r²SCAN gives Pd2PtAu [R3m] a worst-axis resistivity scaling figure of merit ρ_0 × λ of 17.2 ×10⁻¹⁶ Ω m² and a degree of spin polarization of the current of 7 %. r²SCAN predicts that Ba2Mg2Zn3 [C2/m] has a worst-axis resistivity scaling figure of merit ρ_0 × λ of 27.4 ×10⁻¹⁶ Ω m².